Within GAM, Ru3NbN4 in Pm-3m is found to have a DOS within ~0.2 eV of EF of 0.742 states/eV per atom and a spin polarization near EF of -54.96 %.

Within r2SCAN, Al2(Se2O5)(SeO3)2 in Pc (at 300 K) is found to have a median mean free path of heat-carrying phonons of 69 nm, a thermal-conductivity-weighted median phonon group velocity of 2.8 km s⁻¹ and a thermal-conductivity-weighted median phonon lifetime of 20 ps.

KHSe3 in P-1 was studied in r2SCAN+rVV10 shifted to the HSE06 gap, where its refractive index in the long-wavelength limit equals 2.47, its electronic part of the relative permittivity (εel) equals 6.08, its refractive index at 589 nm equals 2.92, its double refraction at long wavelengths equals 1.155, its 589 nm birefringence equals 1.903 and its direct optical absorption onset E_onset at 1 μm⁻¹ equals 2.04 eV.

Within SevenNet-l3i5 (machine-learned potential), La2Rh4FeNiB2 in I4/mmm is found to have a compression modulus of 139 GPa.

Within r2SCAN+U, NaW7O17(PO4)2 in P1 is found to have a theoretical bandgap energy of 0.0 eV.

Within HSE06, ScRh3 in I4/mmm is found to have a theoretical bandgap energy of 0.0 eV.

Measurements on unstrained LiF (NaCl structure, Fm-3m) find a band gap of 13.6 eV. LiF (+1.6% biaxial strain in the (110) plane, other dimensions held) was studied in DD-r2SCANH, where its theoretical smallest valence-to-conduction band gap at the same k-point equals 15.21 eV.

TaPd in P4/nmm was studied in r2SCAN, where its Δa/a (%) per 1% ΔV/V equals 0.30 and its percent change in lattice parameter c per 1% change in volume equals 0.40.

In2BiSe in I41/amd was studied in r2SCAN+rVV10, where its compression modulus equals 56 GPa.

Within HSE06, Ba2TiS4 in Pnma is found to have a theoretical bandgap energy of 3.0 eV.

Within r2SCAN + SOC, ordered Sr0.75Ca0.25O in Cmmm is found to have a bandgap (r2SCAN, SOC included) of 3.76 eV.

CaAg4Zn2 in I4/mmm was studied in r2SCAN, where its critical temperature Tc (Coulomb pseudopotential μ* = 0.10) equals 0.33 K and its critical temperature Tc (Coulomb pseudopotential μ* = 0.16) equals 0.00 K.